{"compound": "NbPd3Au5", "space_group": "Imm2", "method": "PET-OMAD-S (machine-learned potential)", "cell volume (Z = 2) [Å³]": 289.4}
{"compound": "chalcopyrite ZnSiAs2", "space_group": "I-42d", "method": "DFT (LDA)", "unit-cell volume (Z = 4) [Å³]": 331.4}